Computed values

When CeZnSn (P63/mmc) is calculated with DFT-r2SCAN, the nearest neighbours (Zn–Sn) is 2.72 Å, the nearest neighbours (Ce–Zn) is 3.06 Å and the nearest neighbours (Ce–Sn) is 3.30 Å.
We ran DFT-r2SCAN on K₃U₂HfS₆ (C2/m, monoclinic) and found that its sizes of spin moments (with spin-orbit coupling, U) is 2.33 μB.
When Li₂BaCd₂Ge₂ (R3̄m, rhombohedral) (+1% uniaxial strain along [1-100]) is calculated with DFT-PBEsol, the density of states within about 0.2 eV of the Fermi level is 0.268 states/eV per atom, the energy relative to the unstrained cell is 0.495 meV/atom and the uniaxial stress, positive in tension is 0.790 GPa.
When V₃CoIr₆ (P2₁/m, monoclinic) is calculated with DFT-r2SCAN, the states at the Fermi level per eV per atom of its element (V 3d) is 0.67, the states at the Fermi level per eV per atom of its element (Co 3d) is 0.82 and the states at the Fermi level per eV per atom of its element (Ir 5d) is 0.37.
We ran r2SCAN+U and HSE06 on AgFe(SeO₃)₂ (Pna2₁, orthorhombic) and found that its elastic constant (C44) is 26.6 GPa, its elastic constant (C55) is 38.9 GPa and its elastic constant (C66) is 16.3 GPa.
When VNi₂Al(110) (P4/mmm, tetragonal) (5.6 Å film) is calculated with DFT-PBEsol, the work function is 4.65 eV.
When Fr₂CaI₂Cl₂ (I4/mmm, tetragonal) is calculated with r2SCAN+rVV10, the volume is 41.0 Å³ per atom.
When NiCuBi₂ (P3̄m1, trigonal) is calculated with DFT-r2SCAN, the mean Bader charge (Ni) is -0.23 e, the mean Bader charge (Cu) is -0.04 e and the mean Bader charge (Bi) is 0.13 e.
When SrPbSe₂ (P4/mmm, tetragonal) is calculated with DFT-PBEsol, the lowest optical phonon at the zone centre (negative if imaginary) is 39.06 cm⁻¹.
We ran DFT-HSE06 on FeSbO₂Cl (P1, triclinic) and found that its calculated band gap is 3.22 eV.
We ran DFT-r2SCAN on Ba₃ZrTi₂O₉ (P3̄m1, trigonal) (remark: has imaginary modes) and found that its most imaginary phonon frequency is -122 cm-1 and its highest phonon frequency is 778 cm-1.
When C₂₂H₁₈N₄O₆S₂ (P2₁/c, monoclinic) is calculated with DFT (LDA) (remark: doubtful), the mean electron mass is 4.85 electron masses.
We ran r2SCAN+U on HgIn₂NpBr₆ (R3, rhombohedral) and found that its energy of formation is -1.09 eV per atom.
We ran r2SCAN+U on NiPtPoO₆ (P4₂nm, tetragonal) and found that its mean Bader basin volume (Ni) is 8.4 Å³, its mean Bader basin volume (Pt) is 12.2 Å³, its mean Bader basin volume (Po) is 12.8 Å³ and its mean Bader basin volume (O) is 11.8 Å³.
When NaPb₂ScCl₈ (P2/m, monoclinic) is calculated with r2SCAN+rVV10, the volume is 28.0 Å³ per atom.
We ran DFT-r2SCAN on LaRh₂ZnSi (P4/nmm, tetragonal) (remark: metallic, and in good metals electrons carry most of the heat) and found that its bulk over shear modulus is 2.60, its longitudinal sound speed is 5.02 km/s, its transverse sound speed is 2.53 km/s, its mean sound speed is 2.84 km/s, its Debye temperature is 323 K and its minimum lattice thermal conductivity is 0.82 W/(m K).
We ran PBEsol+DMFT on IrCo₅Ag₂ (Amm2, orthorhombic) (+1% uniaxial strain along [001], other dimensions held) and found that its largest lasting moment of a d shell in the paramagnet is 1.596 μB and its largest instantaneous moment of a d shell is 1.855 μB.
When Ca2CoHfO6 (P21/c) is calculated with r2SCAN+U, the net moment is 0.00 μB per atom.
We ran r2SCAN shifted to the HSE06 gap+SOC on Sr2MgUO6 (P21/c) and found that its onset of direct absorption at 1 per μm is 3.86 eV, its calculated onset above band gap is 0.12 eV, its onset of direct absorption at 10 per μm is 5.13 eV, its direct absorption at 589 nm is 0.00 per μm and its efficiency of an ideal solar cell 0.5 μm thick by direct absorption is 0.2 %.
We ran r2SCAN+rVV10 with HSE06 band edges on orthorhombic BiInO₃(010)/monoclinic BaBiO₃(111), fit 2 and found that its valence offset (film less substrate) is -0.774 eV and its conduction offset (film less substrate) is 2.48 eV.
We ran DFT-r2SCAN on La₂Pd₄In₅ (Fmmm, orthorhombic) and found that its unscreened plasma energy of free electrons is 3.53 eV, its least unscreened plasma energy over polarisations is 2.64 eV, its lowest plasmon is 11.50 eV, its plasmonic quality −ε1/ε2 at 633 nm is 0.30, its sunlight absorbed by an opaque piece is 42 % and its daylight through a 10 nm film is 34 %.
When a neutral Se vacancy defect (v_Se) in stannite CuZn₂InSe₄ is calculated with DFT-r2SCAN, the change of the net moment by a vacancy is 0.00 μB.
When Al₂SiGeO₆ (P31m, trigonal) is calculated with HSE12, the calculated band gap is 6.60 eV.
We ran r2SCAN+rVV10 with HSE06 band edges on I4/m XeIF7(001) on I-4 Cu2ZnSnS4(001) and found that its valence offset (film less substrate) is -0.928 eV and its conduction offset (film less substrate) is 2.44 eV.